Y4PdTe2Se (P2/m)
functional: r2SCAN+rVV10
σ_abs/V for a small spherical nanoparticle in water at λ = 400–700 nm: 15 μm²/μm³
σ_abs/V for a small spherical nanoparticle in water at λ = 700–1350 nm: 14 μm²/μm³

Gd2GeI2 (P-3m1)
functional: r2SCAN+rVV10
separation of the two highest valence bands in the VBM spin channel: 0.00 eV

LaMnSbO6 (P312), +1% biaxial strain in the (0001) plane
functional: PBEsol+DMFT
maximum PM-phase persistent d-shell moment: 2.979 Bohr magnetons
maximum instantaneous local moment of a d shell: 3.178 Bohr magnetons

BaSrAuGe2Si (Fmmm)
functional: r2SCAN
Si-site Vzz: -2.24 ×10²¹ V/m²
ηQ(Si): 0.90

YAuO2 (R-3m), conduction-band electrons
functional: r2SCAN + spin-orbit coupling
maximum PF/τ at 300 K: 11 ×10¹⁰ W/(m K² s)
maximum PF/τ at 600 K: 29 ×10¹⁰ W/(m K² s)
maximum PF/τ at 900 K: 52 ×10¹⁰ W/(m K² s)

La6CoAg2N (P21/c)
functional: r2SCAN
5d orbital population per La atom (occupied states): 2.1
centroid of the occupied La 5d PDOS (EF = 0): -1.56 eV
4f orbital population per La atom (occupied states): 0.2
centroid of the occupied La 4f PDOS (EF = 0): -1.51 eV
3d orbital population per Co atom (occupied states): 8.0
centroid of the occupied Co 3d PDOS (EF = 0): -1.64 eV

ScNi2Ir (P4/mmm)
functional: r2SCAN
Sc-3d N(EF) per eV per Sc atom: 0.36
Ni-3d N(EF) per eV per Ni atom: 0.59
Ir-5d N(EF) per eV per Ir atom: 0.77

TlAg2PO4 (I222)
functional: r2SCAN shifted to the HSE06 gap
direct absorption edge (α = 1 μm⁻¹): 3.51 eV
computed excess of the optical onset over the energy gap: 0.72 eV
direct absorption edge (α = 10 μm⁻¹): 4.14 eV
absorption coefficient at 589 nm from direct transitions: 0.00 per μm
ideal solar cell efficiency for a 0.5 μm thick absorber with direct absorption only: 2.0 %

BiTa3O9 (P21/m)
functional: derived from DFT (r2SCAN)
energy gap Eg of the r²SCAN calculation used as input to G₀W₀: 3.39 eV

trilithium nitride (P6/mmm), conduction-band electrons
functional: HSE06 + spin-orbit coupling
Seebeck coefficient (1e+18 cm⁻³ doping, 900 K): -631 uV/K
Seebeck coefficient (1e+19 cm⁻³ doping, 900 K): -434 uV/K
Seebeck coefficient (1e+20 cm⁻³ doping, 900 K): -246 uV/K
Seebeck coefficient (1e+21 cm⁻³ doping, 900 K): -93 uV/K

HfIr4Zn2Sn (P4/mmm)
functional: r2SCAN
real part ε1 of the complex permittivity for 633 nm light: 4.2
imaginary part of the dielectric function at 633 nm: 19

Rb3MoN3 (Cmcm)
functional: r2SCAN + spin-orbit coupling
SOC-induced valence-band spin splitting: 0.00 meV
linear-in-k valence-band spin-splitting parameter: 0.00 eV Å
conduction-electron spin splitting: 0.00 meV
spin-splitting strength α in the conduction band: 0.00 eV Å